{"compound": "CdS", "space_group": "#186", "system": "Dy-for-Cd substitution (Dy_Cd), Wyckoff site 2b, x = 1/3, y = 2/3, z = 0.17", "method": "r2SCAN+rVV10 with HSE06 band edges", "remark": "4f levels left out", "(0/+) charge transition level above the VBM [eV]": 2.14, "(0/+) charge transition level below the CBM [eV]": 0.03}
{"compound": "1T-ZrS2", "space_group": "#164", "system": "Ni-for-Zr substitution (Ni_Zr)", "method": "r2SCAN+rVV10 with HSE06 band edges", "remark": "further charges may be stable", "(−/0) charge transition level above the VBM [eV]": 0.78, "(−/0) charge transition level below the CBM [eV]": 0.90, "(2−/−) charge transition level above the VBM [eV]": 0.89, "(2−/−) charge transition level below the CBM [eV]": 0.79}
{"compound": "zircon-type ZrSiO4", "system": "O-site vacancy adjacent to a La-for-Zr substitution (V_O–La_Zr)", "method": "r2SCAN", "(−/+) charge transition level above the VBM [eV]": 2.81, "(2−/−) charge transition level above the VBM [eV]": 5.35}
{"compound": "Sr2NF", "space_group": "Fd-3m", "system": "interstitial H", "method": "HSE06", "(−/+) charge transition level above the VBM [eV]": 1.47, "(−/+) charge transition level below the CBM [eV]": 0.98}
{"compound": "SrSn(PO4)2", "space_group": "#15", "system": "Li-for-Sr substitution (Li_Sr)", "method": "r2SCAN with HSE06 band edges", "remark": "further charges may be stable", "(−/0) charge transition level above the VBM [eV]": 1.65, "(−/0) charge transition level below the CBM [eV]": 4.17}
{"compound": "Ca2BiGaO6", "space_group": "#14", "system": "N-for-O substitution (N_O), reduced coordinates (0.36, 0.21, 0.05), position 4e", "method": "DD-RSH-CAM", "(2+/3+) charge transition level above the VBM [eV]": 2.28, "(2+/3+) charge transition level below the CBM [eV]": 1.33, "(−/0) charge transition level above the VBM [eV]": 3.14, "(−/0) charge transition level below the CBM [eV]": 0.48}
{"compound": "ordered Mg0.2Cd0.8Se", "space_group": "#82", "system": "Se on the Cd site (Se_Cd)", "method": "HSE06", "(2−/−) charge transition level above the VBM [eV]": 1.86, "(2−/−) charge transition level below the CBM [eV]": 0.08}
{"compound": "CaH2P2O7", "space_group": "C2/c", "system": "Li on Ca's site", "method": "HSE06", "remark": "further charges may be stable", "(−/0) charge transition level above the VBM [eV]": 1.37, "(−/0) charge transition level below the CBM [eV]": 6.33}
{"compound": "cubic antiperovskite Ca3GeO", "system": "La-for-Ca substitution (La_Ca)", "method": "HSE06", "remark": "further charges may be stable", "(0/+) charge transition level above the VBM [eV]": 0.49, "(0/+) charge transition level below the CBM [eV]": 0.00}
{"compound": "magnesite (MgCO3)", "system": "Li interstitial (Li_i)", "method": "HSE06", "remark": "further charges may be stable", "(0/+) charge transition level above the VBM [eV]": 5.15, "(0/+) charge transition level below the CBM [eV]": 2.02}
{"compound": "CsErCdTe3", "space_group": "#63", "system": "Te-site vacancy (V_Te), Wyckoff position 8f (0, 0.38, 0.54)", "method": "HSE06", "remark": "further charges may be stable; 4f levels left out", "(0/2+) charge transition level above the VBM [eV]": 0.68, "(0/2+) charge transition level below the CBM [eV]": 1.52}
{"compound": "MgGeTeO6", "space_group": "P-31c", "system": "N on O's site", "method": "r2SCAN with HSE06 band edges", "(2+/3+) charge transition level above the VBM [eV]": 1.02, "(2+/3+) charge transition level below the CBM [eV]": 3.71, "(−/0) charge transition level above the VBM [eV]": 3.17, "(−/0) charge transition level below the CBM [eV]": 1.56}
{"compound": "AlN", "system": "N-site vacancy (V_N)", "method": "r2SCAN", "remark": "at or just beyond a band edge in HSE06", "(3−/2−) charge transition level above the VBM [eV]": 5.44}
{"compound": "CaMgSe2", "space_group": "#166", "system": "H interstitial (H_i)", "method": "r2SCAN with HSE06 band edges", "(−/+) charge transition level above the VBM [eV]": 1.67, "(−/+) charge transition level below the CBM [eV]": 1.69}
{"compound": "Sr2In2O5", "space_group": "#12", "system": "N-for-O substitution (N_O), Wyckoff 4i, at 0.35 0 0.08 in direct coordinates", "method": "HSE06", "(0/+) charge transition level above the VBM [eV]": 0.42, "(0/+) charge transition level below the CBM [eV]": 2.61, "(−/0) charge transition level above the VBM [eV]": 1.61, "(−/0) charge transition level below the CBM [eV]": 1.42}
{"compound": "Li8Nb2O9", "space_group": "#2", "system": "Li-site vacancy (V_Li), Wyckoff 2i, at 0.45 0.12 0.26 in direct coordinates", "method": "r2SCAN with HSE06 band edges", "(−/0) charge transition level above the VBM [eV]": 1.46, "(−/0) charge transition level below the CBM [eV]": 3.48}
{"compound": "La4N2Se3", "space_group": "#15", "system": "Se interstitial (Se_i)", "method": "r2SCAN+rVV10 with HSE06 band edges", "(0/2+) charge transition level above the VBM [eV]": 0.78, "(0/2+) charge transition level below the CBM [eV]": 1.61, "(2−/0) charge transition level above the VBM [eV]": 1.66, "(2−/0) charge transition level below the CBM [eV]": 0.73}
{"compound": "Cu2MgSiTe4", "space_group": "#121", "system": "Cu-site vacancy (V_Cu)", "method": "r2SCAN+rVV10 with HSE06 band edges", "(−/0) charge transition level above the VBM [eV]": 0.07, "(−/0) charge transition level below the CBM [eV]": 1.49}
{"compound": "Cu2BeSiSe4", "space_group": "#121", "system": "Se-site vacancy (V_Se)", "method": "HSE06", "(−/0) charge transition level above the VBM [eV]": 0.84, "(−/0) charge transition level below the CBM [eV]": 0.86, "(2−/−) charge transition level above the VBM [eV]": 1.37, "(2−/−) charge transition level below the CBM [eV]": 0.34}
{"compound": "beta-Cs2SO4", "system": "Li interstitial (Li_i)", "method": "r2SCAN with HSE06 band edges", "remark": "further charges may be stable", "(0/+) charge transition level above the VBM [eV]": 4.93, "(0/+) charge transition level below the CBM [eV]": 2.09}
{"compound": "InGaAlSb3", "space_group": "#44", "system": "Mg-for-Al substitution (Mg_Al)", "method": "HSE06", "(−/0) charge transition level above the VBM [eV]": 0.02, "(−/0) charge transition level below the CBM [eV]": 0.93}
{"compound": "ZnTaO3F", "space_group": "P-1", "system": "W on Ta's site", "method": "HSE06", "(0/+) charge transition level above the VBM [eV]": 3.99, "(0/+) charge transition level below the CBM [eV]": 1.99, "(−/0) charge transition level above the VBM [eV]": 4.94, "(−/0) charge transition level below the CBM [eV]": 1.04, "(3−/−) charge transition level above the VBM [eV]": 5.93, "(3−/−) charge transition level below the CBM [eV]": 0.05}
{"compound": "monoclinic ZrO2", "space_group": "P21/c", "system": "Al on Zr's site", "method": "HSE06", "remark": "the host may rearrange around Al_Zr(+1)", "(0/+) charge transition level above the VBM [eV]": 0.54, "(0/+) charge transition level below the CBM [eV]": 4.67}
{"compound": "bixbyite In2O3", "space_group": "#206", "system": "In-site vacancy adjacent to a Si-for-In substitution (V_In–Si_In)", "method": "PBE0", "remark": "the host may rearrange around Si_In–v_In(+2); the host may rearrange around Si_In–v_In(+1)", "(+/2+) charge transition level above the VBM [eV]": 1.04}
{"compound": "α-quartz SiO2", "system": "Zr-for-Si substitution adjacent to a Ga-for-Si substitution (Zr_Si–Ga_Si)", "method": "PBE0", "(−/0) charge transition level above the VBM [eV]": 2.05}
{"compound": "BiGaIr2S6", "space_group": "#11", "system": "Ir on the Ga site (Ir_Ga)", "method": "r2SCAN with HSE06 band edges", "remark": "further charges may be stable", "(0/+) charge transition level above the VBM [eV]": 0.38, "(0/+) charge transition level below the CBM [eV]": 1.26, "(2−/0) charge transition level above the VBM [eV]": 1.26, "(2−/0) charge transition level below the CBM [eV]": 0.38, "(3−/2−) charge transition level above the VBM [eV]": 1.34, "(3−/2−) charge transition level below the CBM [eV]": 0.31}
{"compound": "AlGeO3", "space_group": "#162", "system": "Al-site vacancy (V_Al)", "method": "HSE06", "(3−/2−) charge transition level above the VBM [eV]": 2.15, "(3−/2−) charge transition level below the CBM [eV]": 2.88}
{"compound": "amorphous Al2O3", "system": "interstitial N, mean over sites", "method": "HSE06", "remark": "this method failed its lab check; a learned potential made the glass", "(0/+) charge transition level above the VBM [eV]": 1.77, "(0/+) charge transition level below the CBM [eV]": 3.70, "(−/0) charge transition level above the VBM [eV]": 2.80, "(−/0) charge transition level below the CBM [eV]": 2.66, "(2−/−) charge transition level above the VBM [eV]": 3.27, "(2−/−) charge transition level below the CBM [eV]": 2.19}
{"compound": "ordered MgSiAs1.5P0.5", "space_group": "#5", "system": "P-site vacancy (V_P)", "method": "DD-RSH-CAM", "remark": "further charges may be stable", "(+/3+) charge transition level above the VBM [eV]": 0.30, "(+/3+) charge transition level below the CBM [eV]": 1.66, "(0/+) charge transition level above the VBM [eV]": 0.97, "(0/+) charge transition level below the CBM [eV]": 0.99, "(−/0) charge transition level above the VBM [eV]": 1.23, "(−/0) charge transition level below the CBM [eV]": 0.73}
{"compound": "orthorhombic Sb2Se3", "system": "Ga-for-Sb substitution (Ga_Sb), Wyckoff site 4c, atomic coordinates 0.36, 0.25, 0.96", "method": "DD-RSH-CAM", "remark": "further charges may be stable", "(2−/0) charge transition level above the VBM [eV]": 1.27, "(2−/0) charge transition level below the CBM [eV]": 0.11}
{"compound": "PdTiO4", "space_group": "#109", "system": "Ti interstitial (Ti_i)", "method": "HSE06", "(2+/4+) charge transition level above the VBM [eV]": 1.33, "(2+/4+) charge transition level below the CBM [eV]": 0.82}
{"compound": "orthorhombic Sm(SeO3)Cl", "space_group": "#62", "system": "Sm-site Mg", "method": "HSE06", "remark": "further charges may be stable; 4f levels left out", "(−/0) charge transition level above the VBM [eV]": 0.81, "(−/0) charge transition level below the CBM [eV]": 5.23}